Calculated properties

With r2SCAN, we obtain for Hf6Ni7Ga16 (space group Fm-3m) a lightness (L*) of 79, an a* of 0.00, a yellowness (b*) of 1 and a C* value in CIELAB color space of 1.
With r2SCAN, we obtain for ErAgGe (space group P-62m, #189) a lightness (L*) of 74, an a* of 0.00, a yellowness (b*) of -1 and a C* value in CIELAB color space of 1.
Calculations on KY2Ti2O5S2 (space group P4/mmm) with r2SCAN yield a lightness (L*) of 40, an a* of -2, a yellowness (b*) of -6 and a C* value in CIELAB color space of 6.
Calculations on LaCu2ZnGa (space group I-4m2) with r2SCAN yield a lightness (L*) of 83, an a* of 2, a yellowness (b*) of 8 and a C* value in CIELAB color space of 8.
With r2SCAN, we obtain for Y$_{3}$NbAl$_{8}$ (space group R3m, #160) a lightness (L*) of 81, an a* of 0.00, a yellowness (b*) of 2 and a C* value in CIELAB color space of 2.
Calculations on YPt$_{4}$Ge$_{12}$ (space group Im-3, #204) with r2SCAN yield a lightness (L*) of 75, an a* of 2, a yellowness (b*) of -8 and a C* value in CIELAB color space of 8.
Calculations on Sr$_{2}$MgGa$_{3}$Ge$_{4}$ (space group P-4m2, #115) with r2SCAN yield a lightness (L*) of 77, an a* of -2, a yellowness (b*) of -5 and a C* value in CIELAB color space of 6.
Calculations on CaMg$_{13}$ (space group Fm-3c, #226) with r2SCAN yield a lightness (L*) of 94, an a* of 0.00, a yellowness (b*) of 0.00 and a C* value in CIELAB color space of 0.00.
With r²SCAN+rVV10, we obtain for Sr$_{3}$InO (space group C2/m, #12) a lightness (L*) of 72, an a* of -6, a yellowness (b*) of 15 and a C* value in CIELAB color space of 16.
Calculations on Ag$_{3}$Sc$_{2}$GeSe$_{6}$ (space group C2/m, #12) with r2SCAN yield a lightness (L*) of 65, an a* of -1, a yellowness (b*) of -6 and a C* value in CIELAB color space of 6.
Calculations on WFeNi$_{2}$ (space group I4/mmm, #139) with r2SCAN yield a lightness (L*) of 80, an a* of 1, a yellowness (b*) of -2 and a C* value in CIELAB color space of 3.
Calculations on ScMgZr$_{2}$ (space group P4mm, #99) with r2SCAN yield a lightness (L*) of 81, an a* of 2, a yellowness (b*) of 5 and a C* value in CIELAB color space of 5.